Simulation summary

Calculations on antiperovskite BPbSc3 with PET-MAD-S 1.6 (machine-learned potential) yield a unit cell volume of 101.9 Å³ and a number of atoms in the cell of 5.

With r²SCAN, we obtain for MgHg2ZnTe4 in P3m1 a unit cell volume of 266.6 Å³ and a number of formula units Z of 1.

With r²SCAN, we obtain for Cu7Ni14RbTe2Zn5 in P4mm, #99 a unit cell volume (Z = 1) of 390.6 Å³ and a volume per atom of 13.47 Å³.

With PET-OMat-S+D3(BJ) (machine-learned potential), we obtain for S7SeW4 in Cm, #8 a unit cell volume (24 atoms) of 430.2 Å³ and a volume per atom of 17.93 Å³.

With GFN1-xTB (tight binding), we obtain for Nb2WSnSe8 in Imm2 (remark: doubtful: it relaxed to a cell whose proportions differ from the given one's by over 8%) a unit cell volume (Z = 2) of 485.6 Å³.

Calculations on C2GeW in P3m1, #156 with MACE-MPA-0 (machine-learned potential) yield a unit cell volume of 197.1 Å³ and a number of formula units Z of 4.

With GGA-PBEsol, we obtain for Fe2LuSi2 in I4/mmm, #139 a unit cell volume (Z = 2) of 140.0 Å³.

With SevenNet-0 (machine-learned potential), we obtain for CaHf2O6Sr in Pmm2, #25 a unit cell volume of 141.2 Å³ and a number of formula units Z of 1.

With r²SCAN, we obtain for CaFe2P2 in I4/mmm, #139 a unit cell volume of 144.1 Å³ and a number of formula units Z of 2.

With GGA-PBEsol, we obtain for Al3AsInNP2 in Pm, #6 a unit cell volume of 151.8 Å³ and a number of atoms in the cell of 8.

With GGA-PBE, we obtain for W3MoSi8 in Cmmm a unit cell volume of 328.5 Å³ and a number of formula units Z of 2.

Calculations on Ge2NbSn in Pmc21, #26 with r²SCAN yield a unit cell volume of 156.7 Å³ and a number of atoms in the cell of 8.

With r²SCAN, we obtain for Mn4NbN4 in P-42m a unit cell volume of 114.5 Å³ and a number of atoms in the cell of 9.

With GGA-PBEsol, we obtain for SrRuO3 in R-3m a unit cell volume (hexagonal axes) of 565.7 Å³, a number of atoms in the cell of 45 and a volume per atom of 12.57 Å³.

With r²SCAN, we obtain for Al5NbRuTi in P4/mmm, #123 a unit cell volume (8 atoms) of 122.4 Å³.

With GGA-PBEsol, we obtain for LaNi2Si2 in I4/mmm, #139 a unit cell volume of 158.7 Å³ and a number of atoms in the cell of 10.

Calculations on AlFO4Sr3 in I4/mcm, #140 with r²SCAN yield a unit cell volume (Z = 4) of 509.0 Å³.

Calculations on Ni3Sc3Y2 in P21/c, #14 with r²SCAN yield a unit cell volume of 642.6 Å³ and a number of formula units Z of 4.

With r²SCAN, we obtain for NbO7Y3 in P1, #1 a unit cell volume (Z = 2) of 288.2 Å³.

With PET-OMat-S (machine-learned potential), we obtain for Co3Pd in P4/mmm, #123 a unit cell volume of 48.32 Å³ and a number of formula units Z of 1.

With vdW-DF-cx, we obtain for InGaAs2 in R-3m a unit cell volume (hexagonal axes) of 257.1 Å³ and a number of atoms in the cell of 12.

With DFT-LDA, we obtain for CdHg3S2Te2 in P4/mmm, #123 a unit cell volume (8 atoms) of 188.4 Å³.

With r²SCAN, we obtain for GeTa in F-43m, #216 a unit cell volume (8 atoms) of 196.5 Å³.

Calculations on (NO)(PF6) in I213 with r2SCAN+rVV10 yield a unit cell volume of 831.6 Å³ and a number of formula units Z of 8.